DFT results

At the r2SCAN level, TaZr3C4 [Pm-3m, no. 221] (remark: metallic, and in good metals electrons carry most of the heat) shows an electronic thermal conductivity by Wiedemann Franz at 300 K of 36 W/(m K), a bulk over shear modulus of 1.31, a longitudinal sound speed of 7.88 km/s, a transverse sound speed of 4.85 km/s, a mean sound speed of 5.35 km/s, a Debye temperature of 687 K and a minimum lattice thermal conductivity of 1.8 W/(m K).

According to r2SCAN, Ag3Pd [Pm-3m, no. 221] (remark: metallic, and in good metals electrons carry most of the heat) has an electronic thermal conductivity by Wiedemann Franz at 300 K of 340 W/(m K), a bulk over shear modulus of 3.63, a longitudinal sound speed of 3.92 km/s, a transverse sound speed of 1.76 km/s, a mean sound speed of 1.98 km/s, a Debye temperature of 232 K and a minimum lattice thermal conductivity of 0.64 W/(m K).

At the r2SCAN level, Sn7Ir5 [I4mm, no. 107] (temp. 300 K) (remark: metallic, and in good metals electrons carry most of the heat; the lattice part leaves out scattering by electrons, so may be too high) shows an electronic thermal conductivity by Wiedemann Franz at 300 K of 12 W/(m K), a lattice thermal conductivity of 2.5 W/(m K), an isotopically pure lattice thermal conductivity of 2.5 W/(m K), a lattice thermal conductivity in 100 nm grains of 1.8 W/(m K), a lattice thermal diffusivity of 1.3 mm²/s, an isochoric heat capacity of 2.00 MJ/(m³ K) and a heat capacity weighted anharmonic linewidth percent of frequency of 2.2.

According to r2SCAN, Ga3AgSc2 [P3m1, no. 156] (remark: metallic, and in good metals electrons carry most of the heat) has an electronic thermal conductivity by Wiedemann Franz at 300 K of 25 W/(m K), a bulk over shear modulus of 1.59, a longitudinal sound speed of 5.16 km/s, a transverse sound speed of 3.02 km/s, a mean sound speed of 3.35 km/s, a Debye temperature of 378 K and a minimum lattice thermal conductivity of 0.90 W/(m K).

At the r2SCAN level, Nb3P [I-4] (remark: metallic, and in good metals electrons carry most of the heat) shows an electronic thermal conductivity by Wiedemann Franz at 300 K (PBEsol) of 3.0 W/(m K), a bulk over shear modulus of 2.64, a longitudinal sound speed of 6.29 km/s, a transverse sound speed of 3.15 km/s, a mean sound speed of 3.54 km/s, a Debye temperature of 414 K and a minimum lattice thermal conductivity of 1.1 W/(m K).

According to r2SCAN, HfGe2 (hafnium digermanide) [Cmcm, no. 63] (remark: metallic, and in good metals electrons carry most of the heat) has an electronic thermal conductivity by Wiedemann Franz at 300 K of 28 W/(m K), a bulk over shear modulus of 1.64, a longitudinal sound speed of 4.68 km/s, a transverse sound speed of 2.72 km/s, a mean sound speed of 3.01 km/s, a Debye temperature of 344 K and a minimum lattice thermal conductivity of 0.83 W/(m K).

At the r2SCAN level, CoGa3 [P42/mnm] (at 300 K) (remark: metallic, and in good metals electrons carry most of the heat; the lattice part leaves out scattering by electrons, so may be too high) shows an electronic thermal conductivity by Wiedemann Franz at 300 K of 10 W/(m K), a lattice thermal conductivity of 2.0 W/(m K), an isotopically pure lattice thermal conductivity of 2.0 W/(m K), a lattice thermal conductivity in 100 nm grains of 1.6 W/(m K), a lattice thermal diffusivity of 0.79 mm²/s, an isochoric heat capacity of 2.54 MJ/(m³ K) and a heat capacity weighted anharmonic linewidth percent of frequency of 3.3.

At the r2SCAN level, AgPt2 [P-3m1, no. 164] (remark: metallic, and in good metals electrons carry most of the heat) shows an electronic thermal conductivity by Wiedemann Franz at 300 K of 83 W/(m K), a bulk over shear modulus of 3.46, a longitudinal sound speed of 4.05 km/s, a transverse sound speed of 1.85 km/s, a mean sound speed of 2.09 km/s, a Debye temperature of 248 K and a minimum lattice thermal conductivity of 0.69 W/(m K).

According to r2SCAN, Ti2N (dititanium nitride) [P-31m, no. 162] (remark: metallic, and in good metals electrons carry most of the heat) has an electronic thermal conductivity by Wiedemann Franz at 300 K of 7.0 W/(m K), a bulk over shear modulus of 2.05, a longitudinal sound speed of 8.38 km/s, a transverse sound speed of 4.56 km/s, a mean sound speed of 5.08 km/s, a Debye temperature of 658 K and a minimum lattice thermal conductivity of 1.8 W/(m K).

According to r2SCAN, MoGeSi [P4/nmm] (remark: metallic, and in good metals electrons carry most of the heat) has an electronic thermal conductivity by Wiedemann Franz at 300 K of 37 W/(m K), a bulk over shear modulus of 1.31, a longitudinal sound speed of 7.17 km/s, a transverse sound speed of 4.41 km/s, a mean sound speed of 4.86 km/s, a Debye temperature of 587 K and a minimum lattice thermal conductivity of 1.5 W/(m K).

At the r2SCAN level, SrMg5Sn2 [Immm] (remark: metallic, and in good metals electrons carry most of the heat) shows an electronic thermal conductivity by Wiedemann Franz at 300 K of 14 W/(m K), a bulk over shear modulus of 1.38, a longitudinal sound speed of 4.77 km/s, a transverse sound speed of 2.90 km/s, a mean sound speed of 3.20 km/s, a Debye temperature of 320 K and a minimum lattice thermal conductivity of 0.66 W/(m K).

According to r2SCAN, CuNiCa [Imma, no. 74] (remark: metallic, and in good metals electrons carry most of the heat) has an electronic thermal conductivity by Wiedemann Franz at 300 K of 49 W/(m K), a bulk over shear modulus of 2.38, a longitudinal sound speed of 4.91 km/s, a transverse sound speed of 2.55 km/s, a mean sound speed of 2.85 km/s, a Debye temperature of 338 K and a minimum lattice thermal conductivity of 0.88 W/(m K).

At the r2SCAN level, Ag2Al5 [C2/m] (remark: metallic, and in good metals electrons carry most of the heat) shows an electronic thermal conductivity by Wiedemann Franz at 300 K of 100 W/(m K), a bulk over shear modulus of 2.42, a longitudinal sound speed of 5.46 km/s, a transverse sound speed of 2.82 km/s, a mean sound speed of 3.16 km/s, a Debye temperature of 371 K and a minimum lattice thermal conductivity of 0.96 W/(m K).

According to r2SCAN, SrMgAg2 [R-3m] (remark: metallic, and in good metals electrons carry most of the heat) has an electronic thermal conductivity by Wiedemann Franz at 300 K of 83 W/(m K), a bulk over shear modulus of 2.04, a longitudinal sound speed of 3.43 km/s, a transverse sound speed of 1.87 km/s, a mean sound speed of 2.08 km/s, a Debye temperature of 209 K and a minimum lattice thermal conductivity of 0.45 W/(m K).

According to r2SCAN, tetragonal WSi2 [I4/mmm] (remark: metallic, and in good metals electrons carry most of the heat) has an electronic thermal conductivity by Wiedemann Franz at 300 K of 71 W/(m K), a bulk over shear modulus of 1.13, a longitudinal sound speed of 7.19 km/s, a transverse sound speed of 4.59 km/s, a mean sound speed of 5.04 km/s, a Debye temperature of 631 K and a minimum lattice thermal conductivity of 1.6 W/(m K). Measurements on it find a Debye temperature of 715 K.

At the r2SCAN level, ZrNbB3 [Cmcm] (remark: metallic, and in good metals electrons carry most of the heat) shows an electronic thermal conductivity by Wiedemann Franz at 300 K of 74 W/(m K), a bulk over shear modulus of 1.16, a longitudinal sound speed of 9.08 km/s, a transverse sound speed of 5.75 km/s, a mean sound speed of 6.33 km/s, a Debye temperature of 854 K and a minimum lattice thermal conductivity of 2.4 W/(m K).